Calculations on Co1 Li1 Rb1 Se2 (space group I-4m2, No. 119) with SevenNet-0 (machine-learned potential) (remark: not the ground state) yield a volume of the conventional unit cell (Z = 2) of 238.2 Å³. Calculations on Na3PO2S2 (space group Cmc21) with r2SCAN+rVV10 yield a cell volume of 572.8 Å³ and a number of atoms in the cell of 32. Calculations on Al2 Co1 Cu1 Pt1 (space group Cm, No. 8) with DFT (r2SCAN) yield a volume of the conventional unit cell of 142.4 Å³, a number of formula units Z of 2 and a volume per atom of 14.24 Å³. With MS1, we obtain for Ca1 O5 Te2 (space group C2/c, No. 15) a cell volume (Z = 4) of 544.9 Å³. With CHGNet 0.3.0 (machine-learned potential), we obtain for Co3 Ga1 Sc2 (space group R-3m, No. 166) a volume of the conventional unit cell (hexagonal axes) of 255.2 Å³ and a number of atoms in the cell of 18. With DFT (LDA), we obtain for Al2 La1 O6 Sc1 (space group P4/mmm, No. 123) a volume of the conventional unit cell (10 atoms) of 97.84 Å³. With DFT (r2SCAN), we obtain for Ba2Sr2Ca3 (space group P-1) a unit-cell volume of 364.5 Å³ and a number of formula units Z of 1. Calculations on Ge2SbGaTe5 (space group P3m1) with rev-vdW-DF2 yield a volume of the unit cell (Z = 1) of 254.5 Å³. With DFT (PBEsol), we obtain for Fe1 Mn2 Nb1 (space group P4/mmm, No. 123) a cell volume (4 atoms) of 49.61 Å³. With DFT (r2SCAN), we obtain for Co1 Rh2 Zr3 (space group Cmmm, No. 65) a unit-cell volume (Z = 4) of 415.9 Å³. Calculations on In1 O6 Y3 (space group Ia-3, No. 206) with DFT (r2SCAN) yield a volume of the unit cell of 1160 Å³ and a number of atoms in the cell of 80. Calculations on IrCoAl2 (space group P4/mmm) with PET-OMat-S (machine-learned potential) yield a unit-cell volume of 50.74 Å³ and a number of atoms in the cell of 4. Calculations on Al1 As5 Ga4 In1 N1 (space group P3, No. 143) with PET-MAD-S 1.6 (machine-learned potential) yield a unit cell volume (Z = 1) of 253.8 Å³ and a volume per atom of 21.15 Å³. With DFT (PBEsol), we obtain for Al2 As1 P1 (space group P3m1, No. 156) a unit cell volume of 86.48 Å³, a number of formula units Z of 1 and a volume per atom of 21.62 Å³. Calculations on Al3 B1 N4 (space group Cm, No. 8) with PET-OMAD-S (machine-learned potential) yield a conventional cell volume of 297.0 Å³ and a number of formula units Z of 4. Calculations on Hg4 Mg1 Te5 (space group I-4m2, No. 119) with r2SCAN+rVV10 yield a cell volume V (20 atoms) of 689.0 Å³ and a volume per atom of 34.45 Å³.